Computed values

With r2SCAN+U, we obtain for PtNiO3 [R-3] a unit cell volume (hexagonal axes) of 317.7 Å³ and a number of atoms in the cell of 30. Calculations on Al5CoWTi3 [P4mm] with EAM (force field) (remark: doubtful: it relaxed to a cell whose proportions differ from the given one's by over 8%) yield a volume of the conventional unit cell of 166.6 Å³ and a number of atoms in the cell of 10. With DFT-PBE, we obtain for Li2Au3Cl6 [C2/m] a conventional cell volume of 546.4 Å³ and a number of formula units Z of 2. With SevenNet-l3i5 (machine-learned potential), we obtain for Zn4Cd3O7 [R3m] a conventional cell volume (hexagonal axes) of 599.8 Å³, a number of formula units Z of 3 and a volume per atom of 14.28 Å³. Calculations on Ti2O3 [Cmcm] with r2SCAN+rVV10 yield a unit-cell volume (Z = 4) of 188.6 Å³. Calculations on Sn4Cu2Ag [R-3m] with PET-OMat-S (machine-learned potential) yield a unit cell volume (hexagonal axes) of 463.2 Å³ and a number of atoms in the cell of 21. With r2SCAN+rVV10, we obtain for C24H16Au2N8Pt [P-1] a volume of the conventional unit cell of 544.7 Å³ and a number of formula units Z of 1. Calculations on AlTiN2 [P4/nmm] with DFT-PBEsol yield a unit cell volume (8 atoms) of 70.87 Å³ and a volume per atom of 8.859 Å³. Calculations on CoPbCaF6 [P-31c] with r2SCAN+U yield a cell volume (18 atoms) of 284.4 Å³. With DFT-r2SCAN, we obtain for YbHg3 [P63/mmc] a volume of the conventional unit cell of 191.5 Å³ and a number of atoms in the cell of 8. Calculations on alpha-SnO with DFT (LDA) yield a volume of the conventional unit cell (Z = 2) of 65.22 Å³. Calculations on CuAgS [P63/mmc] with DFT-r2SCAN yield a unit cell volume (6 atoms) of 99.06 Å³ and a volume per atom of 16.51 Å³. With DFT-r2SCAN, we obtain for Pt4YSr2Ge3 [P-4m2] a unit cell volume (Z = 1) of 210.7 Å³. Calculations on Zn3AgMg2 [R-3m] with HSEsol yield a unit cell volume (hexagonal axes) of 299.1 Å³ and a number of formula units Z of 3. With DFT-PBE, we obtain for Zr2N2S [P63/mmc] a volume of the conventional unit cell of 146.7 Å³ and a number of atoms in the cell of 10. Calculations on Al2Ti [I41/amd] with DFT-PBEsol yield a volume of the conventional unit cell of 373.4 Å³ and a number of formula units Z of 8.